Crystal; Space group; Theory; Result
Cd(HSO4)2; P21/c; r2SCAN+rVV10; "electron effective mass m_e* at 11° from a 0.54 m_0; electron effective mass along a direction 11° from the reciprocal axis c* 0.67 m_0; electron effective mass along b 0.74 m_0"
IrNb2Ta; P42/mmc; r2SCAN meta-GGA; "reflectance at 450 nm 64 %; reflectance at 550 nm 63 %; reflectance at 633 nm 64 %; reflectance at 650 nm 65 %"
cobalt(II,III) sulfide (Co3S4); Fd-3m; r2SCAN meta-GGA; "lattice vibrational free energy at 50 K 51 meV per atom; lattice vibrational free energy at 100 K 50 meV per atom; lattice vibrational free energy at 200 K 40 meV per atom; lattice vibrational free energy at 298 K 22 meV per atom; lattice vibrational free energy at 600 K -73 meV per atom; lattice vibrational free energy at 1000 K -257 meV per atom"
Ga4MgYb; P-6m2; r2SCAN meta-GGA; "G 39.8 GPa; modulus of elasticity 99.3 GPa; Poisson's ratio σ 0.25; ρ_calc 6.96 g/cm3; inverse volume compressibility 64.4 GPa; elastic anisotropy index Aᵁ 0.39"